Computed values

Mg2Zn2NiO5 (R-3m), transition: either by HSE06 fit to orders => Curie-Weiss temperature by the fit to orders in HSE06 27 K